{"formula": "Au4Al with Ni on 8 of 16 Au sites", "xc": "r²SCAN", "remark": "it fails the test of stability", "volume change on formation from the elements [%]": -3.59, "formation enthalpy [eV/atom]": -0.205, "signed distance to the convex hull of competing phases (negative if stable) [eV/atom]": 0.10}
{"formula": "Rh2S3", "sg": "Pbcn", "xc": "r²SCAN", "isochoric molar heat capacity at 50 K [J/(mol K)]": 12.5, "isochoric molar heat capacity at 100 K [J/(mol K)]": 45.5, "isochoric molar heat capacity at 200 K [J/(mol K)]": 89.5, "isochoric molar heat capacity at 298 K [J/(mol K)]": 106.5, "isochoric molar heat capacity at 600 K [J/(mol K)]": 120.0, "isochoric molar heat capacity at 1000 K [J/(mol K)]": 123.0}
{"formula": "La₃ScMg₄", "sg": "P4/mmm, #123", "xc": "r²SCAN", "E_hull [meV per atom]": 36, "atomisation energy per atom [eV/atom]": 2.92, "DOS at EF [per eV per atom]": 0.84, "γ_bare [mJ/(mol K²)]": 15.92, "calculated density [g/cm^3]": 3.95}
{"formula": "YMg₅Ni", "sg": "Cmcm, #63", "xc": "r²SCAN", "E_hull [meV per atom]": 0.0, "atomisation energy per atom [eV/atom]": 2.60, "DOS at EF [per eV per atom]": 0.47, "γ_bare [mJ/(mol K²)]": 7.84, "calculated density [g/cm^3]": 2.99}
{"formula": "Ta7Nb2", "sg": "P-3m1", "xc": "r²SCAN", "E_hull [meV per atom]": 9, "atomisation energy per atom [eV/atom]": 7.62, "DOS at EF [per eV per atom]": 1.23, "γ_bare [mJ/(mol K²)]": 26.19, "calculated density [g/cm^3]": 14.85, "ΔEf with SOC [eV/atom]": 0.000}
{"formula": "Zr₂SnC MAX phase", "case": "element: C", "xc": "a learned potential, harmonic, at constant volume, without any electrons' part, on a structure that the potential relaxed and DFT didn't", "lattice specific heat Cv at 298 K (harmonic phonons, ML potential) [J/(mol K)]": 84.4}
{"formula": "Y₂Co₃ZnGe₄", "sg": "P-4m2, #115", "xc": "r²SCAN", "E_hull [meV per atom]": 48, "atomisation energy per atom [eV/atom]": 4.43, "DOS at EF [per eV per atom]": 0.49, "γ_bare [mJ/(mol K²)]": 11.5, "calculated density [g/cm^3]": 7.26}
{"formula": "BAsO₃", "sg": "P-1, #2", "xc": "r²SCAN+rVV10", "isochoric molar heat capacity at 50 K [J/(mol K)]": 14.5, "isochoric molar heat capacity at 100 K [J/(mol K)]": 32.0, "isochoric molar heat capacity at 200 K [J/(mol K)]": 59.0, "isochoric molar heat capacity at 298 K [J/(mol K)]": 77.5, "isochoric molar heat capacity at 600 K [J/(mol K)]": 105.0, "isochoric molar heat capacity at 1000 K [J/(mol K)]": 116.5}
{"formula": "Ni₄In₂Sn₅Bi", "sg": "P-42m, #111", "xc": "PBEsol+DMFT", "electronic specific heat coefficient Cel/T [mJ/(mol K²)]": 17.59}
{"formula": "NaMg2(SO3)2(OH)·H2O", "sg": "P-1", "xc": "r²SCAN+rVV10", "S_vib(50 K) [J/(mol K)]": 16, "S_vib(100 K) [J/(mol K)]": 62, "S_vib(200 K) [J/(mol K)]": 165, "S_vib(298 K) [J/(mol K)]": 253, "S_vib(600 K) [J/(mol K)]": 458, "S_vib(1000 K) [J/(mol K)]": 632}
{"formula": "Zr₃TaC₄", "sg": "Cmmm, #65", "xc": "r²SCAN", "E_hull [meV per atom]": 1, "atomisation energy per atom [eV/atom]": 7.89, "DOS at EF [per eV per atom]": 0.19, "γ_bare [mJ/(mol K²)]": 3.60, "calculated density [g/cm^3]": 8.35, "ΔEf with SOC [eV/atom]": -0.957}
{"formula": "MgNi6ZnN2", "sg": "Fm-3m", "xc": "r²SCAN", "E_hull [meV per atom]": 58, "atomisation energy per atom [eV/atom]": 4.25, "DOS at EF [per eV per atom]": 0.52, "γ_bare [mJ/(mol K²)]": 12.2, "calculated density [g/cm^3]": 7.40}
{"formula": "NiPtZn", "sg": "Cm, #8", "xc": "r²SCAN", "E_hull [meV per atom]": 60, "atomisation energy per atom [eV/atom]": 4.30, "DOS at EF [per eV per atom]": 0.49, "γ_bare [mJ/(mol K²)]": 3.45, "calculated density [g/cm^3]": 13.55, "ΔEf with SOC [eV/atom]": -0.345}
{"formula": "Pt₄Si", "sg": "Cmmm, #65", "xc": "a learned potential, harmonic, at constant volume, on a structure that the potential relaxed and DFT didn't", "lattice specific heat Cv at 298 K (harmonic phonons, ML potential) [J/(mol K)]": 116.5}
{"formula": "Mg₂In₅", "sg": "I4/mmm, #139", "xc": "r²SCAN", "E_hull [meV per atom]": 11, "atomisation energy per atom [eV/atom]": 2.29, "DOS at EF [per eV per atom]": 0.29, "γ_bare [mJ/(mol K²)]": 4.69, "calculated density [g/cm^3]": 5.83}
{"formula": "CaPd₄Al", "sg": "P4/mmm, #123", "xc": "r²SCAN, harmonic, at constant volume", "molar heat capacity at constant volume at 298 K (harmonic, r²SCAN) [J/(mol K)]": 141.0}
{"formula": "Ti3PtGa2", "sg": "P4/mmm", "xc": "r²SCAN", "E_hull [meV per atom]": 19, "atomisation energy per atom [eV/atom]": 4.92, "DOS at EF [per eV per atom]": 0.46, "γ_bare [mJ/(mol K²)]": 6.48, "calculated density [g/cm^3]": 8.54, "ΔEf with SOC [eV/atom]": -0.681}
{"formula": "LaYZr2", "sg": "P4mm", "xc": "r²SCAN", "E_hull [meV per atom]": 147, "atomisation energy per atom [eV/atom]": 4.71, "DOS at EF [per eV per atom]": 1.04, "γ_bare [mJ/(mol K²)]": 9.84, "calculated density [g/cm^3]": 5.78}
{"formula": "CaIr₂Ga₂", "sg": "P4/nmm, #129", "xc": "r²SCAN", "E_hull [meV per atom]": 0.0, "atomisation energy per atom [eV/atom]": 5.06, "DOS at EF [per eV per atom]": 0.32, "γ_bare [mJ/(mol K²)]": 3.70, "calculated density [g/cm^3]": 10.31, "ΔEf with SOC [eV/atom]": -0.639}
{"formula": "Mn₂TiGa", "sg": "Fm-3m, #225", "xc": "r²SCAN", "E_hull [meV per atom]": 15, "atomisation energy per atom [eV/atom]": 3.77, "DOS at EF [per eV per atom]": 0.69, "γ_bare [mJ/(mol K²)]": 6.52, "calculated density [g/cm^3]": 6.63}
{"formula": "Pd₂TaIn", "sg": "P4/mmm, #123", "xc": "r²SCAN", "E_hull [meV per atom]": 105, "atomisation energy per atom [eV/atom]": 5.01, "DOS at EF [per eV per atom]": 0.63, "γ_bare [mJ/(mol K²)]": 5.96, "calculated density [g/cm^3]": 12.62, "ΔEf with SOC [eV/atom]": -0.366}
{"formula": "Sc₂CoAl₈", "sg": "P4/mmm, #123", "xc": "r²SCAN", "E_hull [meV per atom]": 0.0, "atomisation energy per atom [eV/atom]": 4.25, "DOS at EF [per eV per atom]": 0.32, "γ_bare [mJ/(mol K²)]": 8.2, "calculated density [g/cm^3]": 3.37}
{"formula": "PrV₂Al₂₀", "sg": "Fd-3m, #227", "xc": "r²SCAN", "E_hull [meV per atom]": 0.0, "DOS at EF [per eV per atom]": 0.36, "γ_bare [mJ/(mol K²)]": 19.3, "calculated density [g/cm^3]": 3.43, "experiment": "Sommerfeld coefficient 897 mJ/(mol K²) (approximate, just above Tc of 0.05 K)"}
{"formula": "ZrAgSi", "sg": "P-6m2, #187", "xc": "r²SCAN", "E_hull [meV per atom]": 314, "atomisation energy per atom [eV/atom]": 4.75, "DOS at EF [per eV per atom]": 0.54, "γ_bare [mJ/(mol K²)]": 3.81, "calculated density [g/cm^3]": 7.18}
{"formula": "Li₃Hg", "sg": "Fm-3m, #225", "xc": "r²SCAN", "E_hull [meV per atom]": 0.0, "atomisation energy per atom [eV/atom]": 1.58, "DOS at EF [per eV per atom]": 0.39, "γ_bare [mJ/(mol K²)]": 3.68, "calculated density [g/cm^3]": 5.35, "ΔEf with SOC [eV/atom]": -0.317}
{"formula": "C₈H₁₀O₈P₂U", "sg": "P2₁/c, #14", "xc": "r²SCAN+rVV10", "S_vib(50 K) [J/(mol K)]": 38, "S_vib(100 K) [J/(mol K)]": 107, "S_vib(200 K) [J/(mol K)]": 232, "S_vib(298 K) [J/(mol K)]": 342, "S_vib(600 K) [J/(mol K)]": 626, "S_vib(1000 K) [J/(mol K)]": 905}
{"formula": "τ-Co₂₁Al₂B₆", "xc": "r²SCAN", "E_hull [meV per atom]": 32, "atomisation energy per atom [eV/atom]": 5.11, "DOS at EF [per eV per atom]": 0.84, "γ_bare [mJ/(mol K²)]": 57.7, "calculated density [g/cm^3]": 8.04}
{"formula": "NH₄VO(PO₄)·H₂O", "sg": "P2₁, #4", "xc": "r²SCAN+U+rVV10", "S_vib(100 K) [J/(mol K)]": 45, "S_vib(200 K) [J/(mol K)]": 120, "S_vib(298 K) [J/(mol K)]": 186, "S_vib(600 K) [J/(mol K)]": 344, "S_vib(1000 K) [J/(mol K)]": 488}
{"formula": "TiAu₆In", "sg": "C2/m, #12", "xc": "r²SCAN", "E_hull [meV per atom]": 29, "atomisation energy per atom [eV/atom]": 3.68, "DOS at EF [per eV per atom]": 0.27, "γ_bare [mJ/(mol K²)]": 5.20, "calculated density [g/cm^3]": 15.82, "ΔEf with SOC [eV/atom]": -0.248}
{"formula": "Ta₃MoTc₃", "sg": "Cmmm, #65", "xc": "r²SCAN, harmonic, at constant volume", "molar heat capacity at constant volume at 298 K (harmonic, r²SCAN) [J/(mol K)]": 163.1}
{"formula": "ZrVGe", "sg": "I4/mmm, #139", "xc": "r²SCAN", "isochoric molar heat capacity at 50 K [J/(mol K)]": 12.3, "isochoric molar heat capacity at 100 K [J/(mol K)]": 39.9, "isochoric molar heat capacity at 200 K [J/(mol K)]": 62.7, "isochoric molar heat capacity at 298 K [J/(mol K)]": 69.0, "isochoric molar heat capacity at 600 K [J/(mol K)]": 73.2, "isochoric molar heat capacity at 1000 K [J/(mol K)]": 74.4}
{"formula": "CaYS₂", "sg": "P6₃/mmc, #194", "xc": "r²SCAN", "E_hull [meV per atom]": 73, "atomisation energy per atom [eV/atom]": 5.32, "DOS at EF [per eV per atom]": 0.34, "γ_bare [mJ/(mol K²)]": 3.24, "calculated density [g/cm^3]": 3.63}